Computed values

Compound	Space group	Theory	Result
L12 ScGa3	Pm-3m	r²SCAN	unscreened intraband plasma energy 7.04 eV; energy of the lowest plasmon mode 14.62 eV; plasmonic figure of merit −ε′/ε″ at 633 nm 0.19; total solar absorptance of an opaque surface 31 %; daylight transmittance of a 10 nm film 10 %; average interband ε₂ between 800 and 2500 nm 23
fluorite-type niobium dihydride	-	r²SCAN	unscreened intraband plasma energy 6.06 eV; energy of the lowest plasmon mode 11.32 eV; plasmonic figure of merit −ε′/ε″ at 633 nm 0.03; total solar absorptance of an opaque surface 41 %; daylight transmittance of a 10 nm film 29 %; average interband ε₂ between 800 and 2500 nm 19
Ti2Cu3Si	P63/mmc	r²SCAN	unscreened intraband plasma energy 3.40 eV; lowest bare plasma energy over all polarisations 3.10 eV; energy of the lowest plasmon mode 16.96 eV; total solar absorptance of an opaque surface 42 %; daylight transmittance of a 10 nm film 23 %; spectral extent of optical hyperbolicity 0.00 eV
LaPd4S2	P42/mnm	r²SCAN	unscreened intraband plasma energy 2.63 eV; lowest bare plasma energy over all polarisations 1.95 eV; energy of the lowest plasmon mode 14.76 eV; total solar absorptance of an opaque surface 53 %; daylight transmittance of a 10 nm film 26 %; spectral extent of optical hyperbolicity 0.00 eV
La6ZnN2	I4/mmm	r2SCAN+rVV10	unscreened intraband plasma energy 3.66 eV; lowest bare plasma energy over all polarisations 3.05 eV; energy of the lowest plasmon mode 11.13 eV; plasmonic figure of merit −ε′/ε″ at 633 nm 0.86; total solar absorptance of an opaque surface 35 %; daylight transmittance of a 10 nm film 37 %
Ca3Pd2Ga3Ge	P-62m	r²SCAN	unscreened intraband plasma energy 3.84 eV; energy of the lowest plasmon mode 12.43 eV; plasmonic figure of merit −ε′/ε″ at 633 nm 0.02; total solar absorptance of an opaque surface 40 %; daylight transmittance of a 10 nm film 21 %; spectral extent of optical hyperbolicity 0.00 eV
YZn3Ga	I4mm	r²SCAN	unscreened intraband plasma energy 6.13 eV; lowest bare plasma energy over all polarisations 5.82 eV; energy of the lowest plasmon mode 13.40 eV; plasmonic figure of merit −ε′/ε″ at 633 nm 0.01; total solar absorptance of an opaque surface 39 %; daylight transmittance of a 10 nm film 29 %
Sc2SbS	R-3m	r²SCAN	unscreened intraband plasma energy 3.86 eV; lowest bare plasma energy over all polarisations 3.03 eV; energy of the lowest plasmon mode 17.38 eV; total solar absorptance of an opaque surface 55 %; daylight transmittance of a 10 nm film 37 %; spectral extent of optical hyperbolicity 0.08 eV